Task: estimate the r²SCAN+rVV10 result for P6/mmm YSi2(10-11) on Pnma Sb2S3(100) (remark: this method failed a lab check: work of separation).
Answer: work per unit area to separate the interface into two free surfaces 0.52 J m⁻²

Q: What does r²SCAN+rVV10 give for the CaF$_2$(110) [Fm$\bar{3}$m]/CdSe(110) [F$\bar{4}$3m] interface?
A: The work per unit area to separate the interface into two free surfaces is 0.31 J m⁻², the smallest cross-interface atomic separation is 2.26 angstrom and the interface dipole potential is -1.06 eV.

Q: What does r²SCAN+rVV10 give for P6/mmm BaAg5(10-10) on F-43m GaSb(110) (remark: this method failed a lab check: work of separation)?
A: The work per unit area to separate the interface into two free surfaces is 1.42 J m⁻².

Q: What does r²SCAN+rVV10 give for I23 Bi12SiO20(110) on P-4m2 AlGaAs2(112) [zincblende (110)]?
A: The work per unit area to separate the interface into two free surfaces is 0.682 J m⁻², the smallest cross-interface atomic separation is 1.78 angstrom and the interface dipole potential is -1.39 eV.

Task: estimate the r²SCAN+rVV10 result for the CaSnO$_3$(010) [Pnma]/ZnGeP$_2$(100) [I$\bar{4}$2d] interface.
Answer: work per unit area to separate the interface into two free surfaces 1.36 J m⁻², smallest cross-interface atomic separation 1.87 angstrom and interface dipole potential 0.138 eV

Task: estimate the r²SCAN+rVV10 result for the SrS(100) [Fm$\bar{3}$m]/Cu$_2$HgSiTe$_4$(001) [I$\bar{4}$2m] interface.
Answer: work per unit area to separate the interface into two free surfaces 0.613 J m⁻², smallest cross-interface atomic separation 2.25 angstrom and interface dipole potential -1.16 eV

Q: What does r²SCAN+rVV10 give for Cmcm BaPd(111) on Pm-3m NbRh3(100)?
A: The work per unit area to separate the interface into two free surfaces is 2.31 J m⁻², the smallest cross-interface atomic separation is 2.58 angstrom and the contact potential difference V$_{CPD}$ is -1.91 eV.

Q: What does r²SCAN+rVV10 give for Fm-3m TbAs(100) on Pmmn Cu3Sn(001)?
A: The work per unit area to separate the interface into two free surfaces is 1.37 J m⁻², the smallest cross-interface atomic separation is 2.41 angstrom and the contact potential difference V$_{CPD}$ is -0.638 eV.